- Cu4Au3Al2 in P-1: r2SCAN meta-GGA magnetic moment 0.00 μB/formula unit
- HgCrF6 in R-3: GGA-PBEsol (remark: other calculations of this phase find no net moment) net magnetic moment 2.0 μB per formula unit